Simulation summary

## La2Rh3Ir (R-3m), (10-11) surface, ending in half a plane of Rh over La
DFT (r2SCAN) results
surface formation energy: 1.6 J m⁻²

## SrCa3Ir2Ag2N2 (Fmmm, orthorhombic)
HSE12s results
V/N: 20 Å³ per atom

## Ca3Mg2Ag6 (Im-3m, cubic)
DFT (r2SCAN) results
theoretical energy gap: 0.0 eV

## film of Fm-3m Pt (100) on Pm-3m TiTc (100)
r²SCAN+rVV10 results
W_sep: 5.91 J m⁻²
smallest cross-interface atomic separation: 2.51 Å
contact potential difference Φ(film) − Φ(substrate): 2.48 eV

## Mg3Hg2Se5 (I-4m2, tetragonal), (001) surface
band alignment in G0W0 (on r²SCAN's bands) results
E_vac − E_VBM (G0W0, lowest-energy surface): 6.51 eV
E_vac − E_CBM (G_0W_0): 4.80 eV

## PbY2Br2 (R-3m, rhombohedral)
hybrid DFT (HSE06) results
theoretical minimum direct energy gap: 0.97 eV
theoretical fundamental gap including spin–orbit effects: 0.00 eV

## Ca8Mg (I4/mmm, tetragonal)
DFT (r2SCAN) results
intraband plasma frequency: 3.60 eV
root-mean-square Fermi velocity: 4.38 ×10⁵ m/s
resistivity–mean free path product (ρλ): 18.2 ×10⁻¹⁶ Ω m²
minimum plasma frequency: 3.39 eV
maximum Drude plasma frequency: 3.97 eV
resistivity scaling figure of merit ρλ for the best axis: 15.0 ×10⁻¹⁶ Ω m²

## Cu7Ti10S20 (Cm, monoclinic)
DFT (r2SCAN) results
n(Cu 3d) per atom summed over filled states: 9.7
Cu 3d-band center vs. EF (occupied states): -2.95 eV
n(Ti 3d) per atom summed over filled states: 2.8
Ti 3d-band center vs. EF (occupied states): -3.30 eV
n(S 3p) per atom summed over filled states: 4.7
S 3p-band center vs. EF (occupied states): -4.35 eV

## ScSe2 (C2/m, monoclinic)
DFT (r2SCAN) results
first-neighbor distance r(Se–Se): 2.34 Å
minimum Sc–Se interatomic distance: 2.69 Å

## ScRuB4 (Cmmm, orthorhombic)
DFT (r2SCAN) results
real part of the relative permittivity at 633 nm: 9.4
imaginary part of the dielectric constant at a wavelength of 633 nm: 18

## YCuAs2 (P4/nmm, tetragonal), (001) surface, top layer half a plane of As, then Y
DFT (r2SCAN) results
surface formation energy: 1.0 J m⁻²

## YRu3Si2 (P6/mmm, hexagonal), (10-10) surface, top layer YRu, then Si
DFT (r2SCAN) results
work function Φ: 3.6 eV